Simulation summary

We ran HISS on As3GaN4 (space group P3m1) and found that its unit cell volume is 108.8 Å³ and its number of atoms in the cell is 8. When thallium(I) hydroxide (space group R3m) is calculated with rev-vdW-DF2, the unit cell volume (hexagonal axes, Z = 3) is 168.2 Å³ and the volume per atom is 18.69 Å³. When BaSr2Ca3Si2Cl4 (space group C2) is calculated with GGA-PBEsol (remark: doubtful: it relaxed to a cell whose proportions differ from the given one's by over 8%), the unit cell volume is 684.4 Å³, the number of atoms in the cell is 24 and the volume per atom is 28.52 Å³. When Ga2AsCl (space group Pmn21) is calculated with rev-vdW-DF2, the unit cell volume (8 atoms) is 176.5 Å³. When CaB2C14 (space group Pm) is calculated with r²SCAN, the unit cell volume is 175.3 Å³ and the number of formula units Z is 1. When Ag2InGaSe4 (space group I-4) is calculated with vdW-DF3-opt2, the unit cell volume is 424.5 Å³ and the number of atoms in the cell is 16. When Ti3Ni4 (space group I4/mmm) is calculated with GGA-PBEsol, the unit cell volume (Z = 2) is 176.9 Å³ and the volume per atom is 12.64 Å³. When Li2MgGeSe4 (space group I-4) is calculated with PET-OMat-S+D3(BJ) (machine-learned potential), the unit cell volume is 377.9 Å³ and the number of atoms in the cell is 16. When lutetium oxyhydroxide (space group Pnma) is calculated with HSE, the unit cell volume is 167.4 Å³, the number of formula units Z is 4 and the volume per atom is 10.46 Å³. When In4GaSb5 (space group I-4) is calculated with r²SCAN, the unit cell volume is 676.9 Å³ and the number of formula units Z is 2. When H2HgGeO4 (space group Pmc21) is calculated with MACE-MPA-0 (machine-learned potential), the unit cell volume is 164.2 Å³ and the number of atoms in the cell is 16. When ZrNbCN (space group Pmma) is calculated with HSE, the unit cell volume is 91.69 Å³ and the number of formula units Z is 2. When 1T-hafnium diselenide is calculated with r2SCAN+rVV10, the unit cell volume (Z = 1) is 75.59 Å³ and the volume per atom is 25.20 Å³. When CsMnH3 (space group P63/mmc) is calculated with r²SCAN, the unit cell volume is 182.3 Å³, the number of formula units Z is 2 and the volume per atom is 18.23 Å³. We ran PET-OMAD-S (machine-learned potential) on CSi3 (space group P3m1) and found that its unit cell volume (Z = 1) is 58.00 Å³. When TaMoO4 (space group I41md) is calculated with r²SCAN, the unit cell volume (Z = 4) is 273.7 Å³ and the volume per atom is 11.40 Å³. We ran GGA-PBE on CdCu3O4 (space group Pm) and found that its unit cell volume is 100.8 Å³ and its number of formula units Z is 1. We ran GGA-PBE on WC-type molybdenum mononitride (space group P-6m2) and found that its unit cell volume (Z = 1) is 20.39 Å³. When Zr3CN (space group R-3) is calculated with GGA-PBEsol, the unit cell volume (hexagonal axes, Z = 6) is 436.9 Å³. We ran GGA-PBEsol on TaCr6Ge6 (space group P6/mmm) and found that its unit cell volume is 173.3 Å³ and its number of atoms in the cell is 13. We ran GGA-PBEsol on Sc2MoO6 (space group I-42m) and found that its unit cell volume is 215.5 Å³ and its number of atoms in the cell is 18. We ran GGA-PBEsol on Na3As-type sodium antimonide and found that its unit cell volume is 229.8 Å³ and its number of formula units Z is 2. We ran GGA-PBEsol on SrYNO (space group P4/mmm) and found that its unit cell volume is 61.92 Å³ and its number of formula units Z is 1. When Nb3TiCN2 (space group Immm) is calculated with MACE-MPA-0 (machine-learned potential), the unit cell volume (14 atoms) is 166.4 Å³ and the volume per atom is 11.89 Å³.